Cd1 Cu2 S1 Se3 Sn1 (space group Cm, #8) was studied in r2SCAN+rVV10, where its total magnetic moment per formula unit equals 0.00 μB.
Mn2O(PO4) (space group C2/c) was studied in DFT-HSE06, where its total magnetic moment per formula unit equals 1.00 μB.
Within r2SCANh, Ga1 Na1 Te2 (space group I4/mcm, #140) is found to have a total magnetic moment per formula unit of 0.00 μB.
Within LDA (VWN), As1 Pt1 Tb1 (space group F4̄3m, #216) (remark: another spin order may be lower) is found to have a total magnetic moment per formula unit of 5.99 μB.
Within DFT-r2SCAN, Mg1 Ni1 Pt2 (space group C2/m, #12) (remark: another spin order may be lower) is found to have a total magnetic moment per formula unit of 1.07 μB.
Al2 As4 Sn1 Zn1 (space group Pmn2₁, #31) was studied in DFT-r2SCAN, where its total magnetic moment per formula unit equals 0.00 μB.
Ag6 Al1 Mg2 (space group P4₂/mnm, #136) was studied in DFT-r2SCAN, where its total magnetic moment per formula unit equals 0.00 μB.
Within DFT-r2SCAN, Na2 O6 Ru1 Sn1 (space group P2₁/c, #14) is found to have a total magnetic moment per formula unit of 2.0 μB.
Within r2SCAN+rVV10, Al8 B1 C6 N1 (space group P3m1, #156) is found to have a total magnetic moment per formula unit of 0.00 μB.
Within DFT-HSE06, HoTaO4 (space group P2/c) (remark: 4f moments left out) is found to have a total magnetic moment per formula unit of 0.00 μB.
Within LDA (VWN), Au1 Co1 Zn2 (space group P4/mmm, #123) is found to have a total magnetic moment per formula unit of 0.00 μB.
Zn10Ti19O48 (space group P1) was studied in DFT-HSE06, where its total magnetic moment per formula unit equals 0.00 μB.
Gd3Ni3Sb4 (space group Fdd2) was studied in PBE+U, where its total magnetic moment per formula unit equals 0.00 μB.
Within r2SCAN+rVV10, GeS2 (space group Pmc21) is found to have a total magnetic moment per formula unit of 0.00 μB.
Within DFT-r2SCAN, Sb1 Se1 Th1 (space group Immm, #71) is found to have a total magnetic moment per formula unit of 0.00 μB.
FePt4Zn (space group P4/mmm) was studied in DFT-HSE06 (remark: another spin order may be lower), where its total magnetic moment per formula unit equals 4.27 μB.